DFT results

tin selenide (SnSe5) (C2/m, monoclinic) by HSE06 + SOC → intrinsic Seebeck coefficient along the direction of highest electrical conductivity at 600 K 45 μV/K, intrinsic Seebeck coefficient along the direction of highest electrical conductivity at 900 K -52 μV/K, intrinsic thermopower along the second most conductive direction at 600 K -526 μV/K, intrinsic thermopower along the second most conductive direction at 900 K -403 μV/K, zero-doping Seebeck coefficient at 600 K in the third most conductive principal direction -127 μV/K, zero-doping Seebeck coefficient at 900 K in the third most conductive principal direction -68 μV/K
AgInTeSe (I212121, orthorhombic) by r²SCAN + SOC (remark: The undoped crystal's own electrons and holes change the coefficient by 10 μV/K or more up to 10¹⁸ per cm³ at 600 K and up to 10¹⁹ at 900 K, and the second set's often at heavier doping and lower temperature too. Those values, of which some even have their sign reversed, hang on the gap, and on giving electrons and holes the same relaxation time. r2SCAN usually makes a gap too narrow. HSE06 gives these bands a gap of 0.81 eV) → intrinsic Seebeck coefficient along the c axis at 300 K -510 μV/K, intrinsic Seebeck coefficient along the c axis at 600 K -259 μV/K, intrinsic Seebeck coefficient along the c axis at 900 K -178 μV/K
Ga4SbAs3 (P-43m) by r²SCAN + SOC (remark: The undoped crystal's own electrons and holes change the coefficient by 10 μV/K or more up to 10¹⁸ per cm³ at 600 K and up to 10¹⁹ at 900 K, and the second set's often at heavier doping and lower temperature too. Those values, of which some even have their sign reversed, hang on the gap, and on giving electrons and holes the same relaxation time. r2SCAN usually makes a gap too narrow. HSE06 gives these bands a gap of 0.69 eV) → S (undoped, 300 K) -433 μV/K, S (undoped, 600 K) -205 μV/K, S (undoped, 900 K) -136 μV/K
CaBi4O9 (P2/c) by r²SCAN + SOC (remark: The undoped crystal's own electrons and holes change the coefficient by 10 μV/K or more up to 10¹⁸ per cm³ at 900 K, and the second set's often at heavier doping and lower temperature too. Those values hang on the gap, and on giving electrons and holes the same relaxation time. r2SCAN usually makes a gap too narrow. HSE06 gives these bands a gap of 2.13 eV) → S (undoped, 900 K) -271 μV/K
RuAl2 (I4/mmm) by HSE06 + SOC → S (undoped, 300 K) 484 μV/K, S (undoped, 600 K) 256 μV/K, S (undoped, 900 K) 188 μV/K
LiBaGe2 (Pnma) by HSE06 + SOC → intrinsic Seebeck coefficient along the c axis at 300 K -10 μV/K, intrinsic Seebeck coefficient along the c axis at 600 K -24 μV/K, intrinsic Seebeck coefficient along the c axis at 900 K -29 μV/K
KMgBi intermetallic (P4/nmm, tetragonal) by HSE06 + SOC → S (undoped, 300 K) -428 μV/K, S (undoped, 600 K) -226 μV/K, S (undoped, 900 K) -167 μV/K
LaYS2F2 (P4mm, tetragonal) by r²SCAN + SOC → S (undoped, 900 K) -549 μV/K
ThCr2Si2-type BaZn2P2 by r²SCAN + SOC (remark: The undoped crystal's own electrons and holes change the coefficient by 10 μV/K or more up to 10¹⁸ per cm³ at 300 K, up to 10¹⁹ at 600 K and up to 10²⁰ at 900 K, and the second set's often at heavier doping and lower temperature too. Those values, of which some even have their sign reversed, hang on the gap, and on giving electrons and holes the same relaxation time. r2SCAN usually makes a gap too narrow. HSE06 gives these bands a gap of 0.53 eV) → a-axis Seebeck coefficient αa (undoped, T = 300 K) -249 μV/K, a-axis Seebeck coefficient αa (undoped, T = 600 K) -166 μV/K, a-axis Seebeck coefficient αa (undoped, T = 900 K) -116 μV/K, intrinsic Seebeck coefficient along the c axis at 300 K 325 μV/K, intrinsic Seebeck coefficient along the c axis at 600 K 218 μV/K, intrinsic Seebeck coefficient along the c axis at 900 K 169 μV/K
calcium nickel carbide (Ca4Ni3C5) (C2/m, monoclinic) by HSE06 + SOC → S (undoped, 600 K) -7 μV/K, S (undoped, 900 K) -16 μV/K
Tc2P3 (C2/m) by r²SCAN + SOC (remark: The undoped crystal's own electrons and holes change the coefficient by 10 μV/K or more up to 10²¹ per cm³ at 300 K, up to 10²¹ at 600 K and up to 10²¹ at 900 K, and the second set's often at heavier doping and lower temperature too. Those values hang on the overlap, and on giving electrons and holes the same relaxation time. r2SCAN can close a real gap. HSE06 gives these bands no gap) → zero-doping Seebeck coefficient at 300 K in the third most conductive principal direction 12 μV/K, zero-doping Seebeck coefficient at 600 K in the third most conductive principal direction 20 μV/K, zero-doping Seebeck coefficient at 900 K in the third most conductive principal direction 26 μV/K
thorium diselenide (ThSe2) (Pnma, orthorhombic) by r²SCAN + SOC (remark: The undoped crystal's own electrons and holes change the coefficient by 10 μV/K or more up to 10¹⁸ per cm³ at 900 K, and the second set's often at heavier doping and lower temperature too. Those values hang on the gap, and on giving electrons and holes the same relaxation time. r2SCAN usually makes a gap too narrow. HSE06 gives these bands a gap of 1.03 eV) → Sb (undoped, 600 K) 184 μV/K, Sb (undoped, 900 K) 127 μV/K, intrinsic Seebeck coefficient along the c axis at 600 K 45 μV/K
copper mercury aluminum selenide (CuHg2AlSe4) (I-4, tetragonal) by HSE06 + SOC → a-axis Seebeck coefficient αa (undoped, T = 600 K) -527 μV/K, a-axis Seebeck coefficient αa (undoped, T = 900 K) -341 μV/K, intrinsic Seebeck coefficient along the c axis at 600 K -507 μV/K, intrinsic Seebeck coefficient along the c axis at 900 K -327 μV/K
BiSbTe3 (P2/m, monoclinic) by HSE06 + SOC → intrinsic Seebeck coefficient along the direction of highest electrical conductivity at 300 K 45 μV/K, intrinsic Seebeck coefficient along the direction of highest electrical conductivity at 600 K 10 μV/K, intrinsic thermopower along the second most conductive direction at 300 K 45 μV/K, intrinsic thermopower along the second most conductive direction at 600 K 13 μV/K
calcium rhodium fluoride (CaRhF5) (C2/c, monoclinic) by r²SCAN + SOC (remark: The undoped crystal's own electrons and holes change the coefficient by 10 μV/K or more up to 10¹⁹ per cm³ at 900 K, and the second set's often at heavier doping and lower temperature too. Those values, of which some even have their sign reversed, hang on the gap, and on giving electrons and holes the same relaxation time. r2SCAN usually makes a gap too narrow. HSE06 gives these bands a gap of 3.11 eV; The holes are so heavy that they may hop rather than move in bands, which the calculation assumes) → intrinsic Seebeck coefficient along the direction of highest electrical conductivity at 600 K -878 μV/K, intrinsic Seebeck coefficient along the direction of highest electrical conductivity at 900 K -671 μV/K, intrinsic thermopower along the second most conductive direction at 600 K -735 μV/K, intrinsic thermopower along the second most conductive direction at 900 K -428 μV/K, zero-doping Seebeck coefficient at 600 K in the third most conductive principal direction 95 μV/K, zero-doping Seebeck coefficient at 900 K in the third most conductive principal direction 202 μV/K
strontium silver copper oxide (Sr2AgCuO4) (P4/mmm, tetragonal) by r²SCAN + SOC (remark: The undoped crystal's own electrons and holes change the coefficient by 10 μV/K or more up to 10²¹ per cm³ at 300 K, up to 10²¹ at 600 K and up to 10²¹ at 900 K, and the second set's often at heavier doping and lower temperature too. Those values hang on the overlap, and on giving electrons and holes the same relaxation time. r2SCAN can close a real gap. HSE06 gives these bands no gap) → S (undoped, 300 K) 7 μV/K, S (undoped, 600 K) 13 μV/K, S (undoped, 900 K) 18 μV/K
IrGeP (Pmn21) by HSE06 + SOC → S (undoped, 300 K) 345 μV/K, S (undoped, 600 K) 186 μV/K, S (undoped, 900 K) 136 μV/K
ordered Hg0.5Zn0.5S (Cm, monoclinic) by HSE06 + SOC → intrinsic Seebeck coefficient along the direction of highest electrical conductivity at 900 K -415 μV/K, intrinsic thermopower along the second most conductive direction at 900 K -642 μV/K, zero-doping Seebeck coefficient at 900 K in the third most conductive principal direction -680 μV/K
Ag2BeSiTe4 (I-4, tetragonal) by r²SCAN + SOC → S (undoped, 600 K) -82 μV/K, S (undoped, 900 K) -6 μV/K
Ba2LaZn2TaO8 (P4/mmm, tetragonal) by r²SCAN + SOC (remark: The undoped crystal's own electrons and holes change the coefficient by 10 μV/K or more up to 10¹⁸ per cm³ at 300 K, up to 10¹⁹ at 600 K and up to 10²⁰ at 900 K, and the second set's often at heavier doping and lower temperature too. Those values, of which some even have their sign reversed, hang on the gap, and on giving electrons and holes the same relaxation time. r2SCAN usually makes a gap too narrow. HSE06 gives these bands a gap of 1.27 eV) → a-axis Seebeck coefficient αa (undoped, T = 300 K) -136 μV/K, a-axis Seebeck coefficient αa (undoped, T = 600 K) -67 μV/K, a-axis Seebeck coefficient αa (undoped, T = 900 K) -42 μV/K
silver tantalum telluride (Ag3TaTe4) (P-43m, cubic) by HSE06 + SOC → S (undoped, 900 K) 522 μV/K
SrAl2H2 (P-3m1) by HSE06 + SOC → S (undoped, 300 K) -25 μV/K, S (undoped, 600 K) -32 μV/K, S (undoped, 900 K) -34 μV/K
barium tin oxide (BaSn2O3) (C2/c, monoclinic) by r²SCAN + SOC → intrinsic Seebeck coefficient along the direction of highest electrical conductivity at 900 K 496 μV/K, intrinsic thermopower along the second most conductive direction at 900 K -626 μV/K
Cd2TeS (P-4m2) by r²SCAN + SOC (remark: The undoped crystal's own electrons and holes change the coefficient by 10 μV/K or more up to 10¹⁸ per cm³ at 900 K, and the second set's often at heavier doping and lower temperature too. Those values hang on the gap, and on giving electrons and holes the same relaxation time. r2SCAN usually makes a gap too narrow. HSE06 gives these bands a gap of 1.15 eV) → a-axis Seebeck coefficient αa (undoped, T = 600 K) -384 μV/K, a-axis Seebeck coefficient αa (undoped, T = 900 K) -259 μV/K, intrinsic Seebeck coefficient along the c axis at 600 K -566 μV/K, intrinsic Seebeck coefficient along the c axis at 900 K -396 μV/K
potassium copper telluride (KCu3Te2) (C2/m, monoclinic) by HSE06 + SOC → S (undoped, 900 K) -127 μV/K
magnesium copper phosphide (MgCuP) (Pnma, orthorhombic) by r²SCAN + SOC (remark: The undoped crystal's own electrons and holes change the coefficient by 10 μV/K or more up to 10¹⁸ per cm³ at 300 K, up to 10¹⁹ at 600 K and up to 10²⁰ at 900 K, and the second set's often at heavier doping and lower temperature too. Those values, of which some even have their sign reversed, hang on the gap, and on giving electrons and holes the same relaxation time. r2SCAN usually makes a gap too narrow. HSE06 gives these bands a gap of 0.50 eV) → a-axis Seebeck coefficient αa (undoped, T = 300 K) -428 μV/K, a-axis Seebeck coefficient αa (undoped, T = 600 K) -262 μV/K, a-axis Seebeck coefficient αa (undoped, T = 900 K) -194 μV/K, Sb (undoped, 300 K) 297 μV/K, Sb (undoped, 600 K) 182 μV/K, Sb (undoped, 900 K) 135 μV/K
Ta2Ru3Sn2 (R3m) by r²SCAN + SOC (remark: The undoped crystal's own electrons and holes change the coefficient by 10 μV/K or more up to 10¹⁹ per cm³ at 600 K and up to 10¹⁹ at 900 K, and the second set's often at heavier doping and lower temperature too. Those values hang on the gap, and on giving electrons and holes the same relaxation time. HSE06 gives these bands a gap of 0.84 eV) → a-axis Seebeck coefficient αa (undoped, T = 300 K) -363 μV/K, a-axis Seebeck coefficient αa (undoped, T = 600 K) -86 μV/K, a-axis Seebeck coefficient αa (undoped, T = 900 K) 38 μV/K, intrinsic Seebeck coefficient along the c axis at 300 K -243 μV/K, intrinsic Seebeck coefficient along the c axis at 600 K -196 μV/K, intrinsic Seebeck coefficient along the c axis at 900 K -117 μV/K
In4GeS4 (Pa-3, cubic) by r²SCAN + SOC → S (undoped, 900 K) -754 μV/K
Bi2Sb2S3 (R-3m) by r²SCAN + SOC (remark: The undoped crystal's own electrons and holes change the coefficient by 10 μV/K or more up to 10¹⁸ per cm³ at 300 K, up to 10²⁰ at 600 K and up to 10²⁰ at 900 K, and the second set's often at heavier doping and lower temperature too. Those values, of which some even have their sign reversed, hang on the gap, and on giving electrons and holes the same relaxation time. r2SCAN usually makes a gap too narrow. HSE06 gives these bands a gap of 0.20 eV) → S (undoped, 300 K) -12 μV/K, S (undoped, 600 K) -23 μV/K, S (undoped, 900 K) -38 μV/K
TmCuSn intermetallic (P63/mmc, hexagonal) by r²SCAN + SOC (remark: The undoped crystal's own electrons and holes change the coefficient by 10 μV/K or more up to 10²¹ per cm³ at 300 K, up to 10²¹ at 600 K and up to 10²¹ at 900 K, and the second set's often at heavier doping and lower temperature too. Those values, of which some even have their sign reversed, hang on the overlap, and on giving electrons and holes the same relaxation time. r2SCAN can close a real gap. In the DFT code and without spin-orbit coupling, HSE06 gives these bands no gap) → a-axis Seebeck coefficient αa (undoped, T = 300 K) -4 μV/K, a-axis Seebeck coefficient αa (undoped, T = 600 K) -8 μV/K, a-axis Seebeck coefficient αa (undoped, T = 900 K) -11 μV/K, intrinsic Seebeck coefficient along the c axis at 300 K 7 μV/K, intrinsic Seebeck coefficient along the c axis at 600 K 16 μV/K, intrinsic Seebeck coefficient along the c axis at 900 K 23 μV/K
Sr4SbPO (I4mm, tetragonal) by HSE06 + SOC → S (undoped, 900 K) -328 μV/K
niobium palladium sulfide (Nb2PdS6) (C2/m, monoclinic) by r²SCAN + SOC (remark: The undoped crystal's own electrons and holes change the coefficient by 10 μV/K or more up to 10²⁰ per cm³ at 300 K, up to 10²⁰ at 600 K and up to 10²¹ at 900 K, and the second set's often at heavier doping and lower temperature too. Those values, of which some even have their sign reversed, hang on the overlap, and on giving electrons and holes the same relaxation time. r2SCAN can close a real gap. HSE06 gives these bands a gap of 0.01 eV) → intrinsic Seebeck coefficient along the direction of highest electrical conductivity at 300 K -21 μV/K, intrinsic Seebeck coefficient along the direction of highest electrical conductivity at 600 K -22 μV/K, intrinsic Seebeck coefficient along the direction of highest electrical conductivity at 900 K -20 μV/K, intrinsic thermopower along the second most conductive direction at 300 K -3 μV/K, intrinsic thermopower along the second most conductive direction at 600 K -6 μV/K, intrinsic thermopower along the second most conductive direction at 900 K -13 μV/K